Computed values

| Crystal | Space group | Theory | Volume of the unit cell (hexagonal axes) [Å³] | Number of formula units Z |
|---|---|---|---|---|
| Li3MgNi4O8 | R-3m | r²SCAN | 410.4 | 3 |